With PBEsol+SOC, we obtain for Cd2 Mg1 Pb1 S1 Se2 Te1 [P1] (remark: doubtful: it includes the strain energy of another functional's geometry) a ΔHf of -0.57 eV per atom.